{"compound": "Al4 Mg3 N10 Si3", "space_group": "P1", "method": "r²SCAN", "density ρ [g cm⁻³]": 3.19, "energy relative to competing phases [meV per atom]": 29, "cohesion energy [eV/atom]": 5.51}
{"compound": "Fe2 I4 O1", "space_group": "C2/m", "method": "r²SCAN+rVV10", "maximum magnetic moment on an individual atom [μB]": 3.19, "volume magnetization μ0M [T]": 0.00, "energy of the lowest non-ferromagnetic order relative to the ferromagnetic state [meV per magnetic atom]": -336}
{"compound": "La2RuVO6", "space_group": "P21/c", "method": "r²SCAN", "maximum magnetic moment on an individual atom [μB]": 0.99, "volume magnetization μ0M [T]": 0.10, "energy of the lowest non-ferromagnetic order relative to the ferromagnetic state [meV per magnetic atom]": 7}
{"compound": "Cu1 F2 O3 W1", "space_group": "Cc", "system": "transition: Néel", "method": "r²SCAN linear response", "paramagnetic Curie temperature θp from linear-response theory [K]": -20, "width of the magnon spectrum calculated by linear response [meV]": 12, "spin-wave velocity (linear response) [km s⁻¹]": 12.4}